Computed values

DFT-r2SCAN run on tetragonal Mg1 Pd3 Zr2 (P4/mmm) finished: states at the Fermi level per eV per atom of its element (Zr 4d) = 1.26, states at the Fermi level per eV per atom of its element (Pd 4d) = 0.23
DFT-r2SCAN run on tetragonal C4 Ta4 Y1 (I4/m) finished: states at the Fermi level per eV per atom of its element (Y 4d) = 0.34, states at the Fermi level per eV per atom of its element (Ta 5d) = 0.30, states at the Fermi level per eV per atom of its element (C 2p) = 0.063
DFT-r2SCAN run on hexagonal Hf3 Pt3 Ti2 (P63/mcm) finished: states at the Fermi level per eV per atom of its element (Hf 5d) = 0.64, states at the Fermi level per eV per atom of its element (Ti 3d) = 0.79, states at the Fermi level per eV per atom of its element (Pt 5d) = 0.12
DFT-r2SCAN run on orthorhombic Rh2 Sc5 (Ibam) finished: states at the Fermi level per eV per atom of its element (Sc 3d) = 1.08, states at the Fermi level per eV per atom of its element (Rh 4d) = 0.29
DFT-r2SCAN run on monoclinic Co3 Fe1 Se4 (Cm) finished: states at the Fermi level per eV per atom of its element (Co 3d) = 0.18, states at the Fermi level per eV per atom of its element (Fe 3d) = 0.020, states at the Fermi level per eV per atom of its element (Se 4p) = 0.029
DFT-r2SCAN run on rhombohedral Hf1 S6 Sc2 Y1 (R3) finished: states at the Fermi level per eV per atom of its element (Y 4d) = 0.72, states at the Fermi level per eV per atom of its element (Sc 3d) = 1.14, states at the Fermi level per eV per atom of its element (Hf 5d) = 1.26, states at the Fermi level per eV per atom of its element (S 3p) = 0.059
DFT-r2SCAN run on Mg2Ir2In (Immm) finished: states at the Fermi level per eV per atom of its element (Ir 5d) = 0.53, states at the Fermi level per eV per atom of its element (In 5s) = 0.026, states at the Fermi level per eV per atom of its element (In 5p) = 0.20
r2SCAN+U run on monoclinic Li1 O13 V6 (C2/m) finished: states at the Fermi level per eV per atom of its element (V 3d) = 0.23, states at the Fermi level per eV per atom of its element (O 2p) = 0.034